First-principles data

We ran r2SCAN meta-GGA on F7 Li3 Mg2 (Cmc2₁) and found that its unit cell volume (Z = 4) is 468.0 Å³.